* monoclinic BaAu2(SO4)4 in C2/m: r²SCAN pressure derivative of the highest mode frequency 7.5 cm-1/GPa, mode Grüneisen parameter γ of the highest optical phonon 0.06, lowest mode Grüneisen constant from 50 cm-1 upwards -0.03, elastic bulk modulus 11 GPa
* cubic Mg4Ir7As6 in Im-3m: r²SCAN pressure derivative of the highest mode frequency 2.9 cm-1/GPa, mode Grüneisen parameter γ of the highest optical phonon 1.78, lowest mode Grüneisen constant from 50 cm-1 upwards 1.67, elastic bulk modulus 173 GPa